Computed values

ScYSrTe4 (No. 62)
functional: r2SCAN, quasi-harmonic to first order, at constant pressure, with the electrons' part, if any
heat capacity at constant pressure at room temperature (r2SCAN): 172.9 J/(mol K)

Ag3LiO2 (No. 72)
functional: r2SCAN, quasi-harmonic to first order, at constant pressure, with the electrons' part, if any
heat capacity at constant pressure at room temperature (r2SCAN): 132.0 J/(mol K)

BiAs (bismuth arsenide) (No. 160)
functional: r2SCAN+rVV10, quasi-harmonic to first order, at constant pressure, with the electrons' part, if any
heat capacity at constant pressure at room temperature (r2SCAN): 49.0 J/(mol K)

ZnCoTiSc (No. 216)
functional: r2SCAN, quasi-harmonic to first order, at constant pressure, with the electrons' part, if any
heat capacity at constant pressure at room temperature (r2SCAN): 96.0 J/(mol K)